According to DFT-HSE06, trigonal Al₂Co₂Si (P3̄m1, No. 164) (+2% uniaxial deformation along [0001]) has a lowest zone-center optical phonon frequency (negative if imaginary) of 236.4 cm^-1. At the DFT-HSE06 level, monoclinic ordered CaSn₀.₅Ge₀.₅Se₂ (P2/m, No. 10) (-1.5% isotropic strain within the (001) plane) shows a lowest zone-center optical phonon frequency (negative if imaginary) of -33.63 cm^-1. At the r2SCAN+D3(BJ) level, orthorhombic Bi₂OS₂ (Ibam, No. 72) (strained +3% in shear between [100] and [001]) shows a lowest zone-center optical phonon frequency (negative if imaginary) of -42.32 cm^-1, an average high-frequency dielectric constant of 11.68 and a zero-frequency electronic refractive index (directional average) of 3.417. According to PET-OMAD-S (machine-learned potential), tetragonal zircon BiVO4 (I41/amd) (+0.75% biaxial strain in the (001) plane) has a lowest zone-center optical phonon frequency (negative if imaginary) of 71.46 cm^-1. At the DFT (LDA) level, tetragonal ordered Cd₀.₅Zn₀.₅GeBi₂ (I4̄, No. 82) shows a lowest zone-center optical phonon frequency (negative if imaginary) of 24.36 cm^-1. According to DFT-PBEsol, trigonal SnAl₂Ni₃ (P3̄m1, No. 164) has a lowest zone-center optical phonon frequency (negative if imaginary) of 100.4 cm^-1. According to DFT-HSE06, Rh2ZnAuBi8 (I4/mmm) has a lowest zone-center optical phonon frequency (negative if imaginary) of 48.65 cm^-1. At the PET-MAD-S 1.6 (machine-learned potential) level, rhombohedral CoNi₃Nb₂ (R3̄m, No. 166) (10 GPa) shows a lowest zone-center optical phonon frequency (negative if imaginary) of 44.30 cm^-1. According to DFT-r2SCAN, orthorhombic tin monosulfide (Pnma, No. 62) has a lowest zone-center optical phonon frequency (negative if imaginary) of 38.20 cm^-1. At the rVV10 level, β-vanadium pentoxide (-1.2% uniaxial deformation along [100]) shows a lowest zone-center optical phonon frequency (negative if imaginary) of 89.85 cm^-1. According to rVV10, triclinic RhO₂F₆ (P1̄, No. 2) (4 GPa) has a lowest zone-center optical phonon frequency (negative if imaginary) of 104.2 cm^-1. At the PET-OMat-S (machine-learned potential) level, monoclinic Al₂Sr₃As₃P (C2, No. 5) (-1.2% uniaxial deformation along [100]) shows a lowest zone-center optical phonon frequency (negative if imaginary) of 55.53 cm^-1.